## h-BN [#194], B–Al defect pair (BN–AlB)
HSE06 results
remark: Al_B–B_N(+3) may not be converged
E(2+/3+) - E_VBM: 0.63 eV
E_CBM - E(2+/3+): 4.92 eV

## black P, substitutional Se impurity (SeP)
HSE06 results
E(0/+) - E_VBM: 0.16 eV

## Sc₂Se₂S [#12], F replacing S (FS)
DD-RSH-CAM results
E(0/+) - E_VBM: 1.79 eV
E_CBM - E(0/+): 0.01 eV

## wurtzite MgSe [#186], Se self-interstitial (Seᵢ)
r2SCAN+rVV10 with HSE06 band edges results
E(+/2+) - E_VBM: 0.43 eV
E_CBM - E(+/2+): 3.25 eV
E(0/+) - E_VBM: 0.66 eV
E_CBM - E(0/+): 3.02 eV
E(2-/0) - E_VBM: 2.71 eV
E_CBM - E(2-/0): 0.98 eV

## ZnInGaO₄ [#160], La replacing Zn (LaZn)
HSE06 results
remark: further charges may be stable
E(0/+) - E_VBM: 3.00 eV
E_CBM - E(0/+): 0.03 eV

## Sn₇GeO₁₆ [#71], Cl replacing O (ClO), 8l Wyckoff site, x = 0, y = 0.19, z = 0.38
HSE06 results
E(0/+) - E_VBM: 2.81 eV
E_CBM - E(0/+): 0.02 eV

## 8H-ZnS, F replacing S (FS), 2b site (1/3, 2/3, 0.84)
DD-RSH-CAM results
E(-/+) - E_VBM: 3.09 eV
E_CBM - E(-/+): 1.01 eV

## Ba(NO₃)Cl [#62], Dy replacing Ba (DyBa)
HSE06 results
remark: further charges may be stable; 4f levels left out
E(-/+) - E_VBM: 3.65 eV
E_CBM - E(-/+): 1.24 eV